Simulation summary

K8As2Po (space group Immm); r2SCAN+rVV10; electric field gradient Vzz at As -4.17 ×10²¹ V/m²; arsenic electric field gradient (EFG) asymmetry parameter 0.16; size of the As NMR quadrupolar coupling CQ 31.4 MHz; highest zero-field quadrupole resonance frequency of the As nuclei 15.8 MHz; electric field gradient Vzz at Po 14.7 ×10²¹ V/m²; polonium electric field gradient (EFG) asymmetry parameter 0.25
ScTi2B6 (space group P6/mmm); r2SCAN; Sc 3d projected DOS at the Fermi level (states/eV per Sc atom) 0.35; Ti 3d projected DOS at the Fermi level (states/eV per Ti atom) 0.50; B 2p projected DOS at the Fermi level (states/eV per B atom) 0.061
Hf3Ti2Zn3 (space group Immm); r2SCAN; bulk modulus 120 GPa
YAgTe2 (space group P21/c); r2SCAN+rVV10; theoretical electronic band gap 0.7 eV